DFT results

Within r²SCAN, ErGa3 in Pm-3m is found to have a superconducting temperature at other mu star without 4f moments (0.10) of 4.4 K and a superconducting temperature at other mu star without 4f moments (0.16) of 2.2 K. Within r²SCAN, InNi2Nd in Pmma, No. 51 is found to have a superconducting temperature at other mu star without 4f moments (0.10) of 0.00 K and a superconducting temperature at other mu star without 4f moments (0.16) of 0.00 K.